Calculated properties

DFT (r2SCAN) run on AgNCO (R3m, #160), keeping the NaNCO lattice finished: calculated Eg = 2.06 eV
DFT (PBE) run on CsMn2Cl6 (Fd-3m) finished: volumetric mass density = 2.87 g/cc, decomposition energy (negative if stable) = 27 meV/atom, cohesive energy (E_coh) = 3.19 eV atom⁻¹, DOS at EF = 0.18 per eV per atom
DFT (r2SCAN) run on ScP3O9 (R32) finished: volumetric mass density = 2.67 g/cc, cohesive energy (E_coh) = 5.69 eV atom⁻¹ [experimental value: ScP3O9 (I-43d): density = 2.48 g/cm³]
BEEF-vdW run on LiMgCd intermetallic (Cmcm, #63), compare: elements finished: formation energy calculated with the BEEF-vdW functional = -0.164 eV atom⁻¹, BEEF-vdW ensemble spread in E_form = 0.052 eV atom⁻¹
vdW-DF3-opt2 run on bismuth zinc titanate (Bi2ZnTiO6) (Cm, #8) finished: enthalpy of formation = -1.96 eV atom⁻¹
SCAN run on lithium antimonide (Li3Sb) (Fm-3m, #225), pressurized to 4.5 GPa finished: calculated Eg = 1.06 eV [experimental value: Li3Sb (β, Fm-3m) at ambient pressure: band gap = 1.25 eV]
PBE+D3(BJ) run on Nb3Cl8 (P-3m1), sheet, 1 layer finished: E_vac − EF = 4.57 eV
a learned potential, quasi-harmonic to first order, on a structure that the potential relaxed and DFT didn't run on barium silver germanide Ba2Ag3Ge5 (P-4m2, #115) finished: orientationally averaged coefficient of linear thermal expansion α at 300 K from a machine-learned interatomic potential = 17.0 10⁻⁶/K, Grüneisen parameter γ at 300 K (MLIP) = 1.81, (∂P/∂T)_V at 300 K from a machine-learned interatomic potential = 3.23 MPa/K, αa(300 K) from a machine-learned interatomic potential = 20.3 10⁻⁶/K, MLIP-predicted axial thermal expansion coefficient αb at 300 K = 20.3 10⁻⁶/K, thermal expansion coefficient along the c axis at 300 K from a machine-learned potential = 10.5 10⁻⁶/K